Pm-3m TbMg(100) deposited on Cmc2_1 Y3GaO6(110) was studied in r2SCAN+rVV10 (remark: this method failed a lab check: work of separation), where its separation work equals 1.63 J m⁻². Cmmm Nb5B6(010) deposited on Im-3m Nb(110) was studied in r2SCAN+rVV10, where its separation work equals 4.35 J m⁻², its shortest distance across the interface equals 2.67 Å and its work function of the film minus that of the substrate equals -0.55 eV.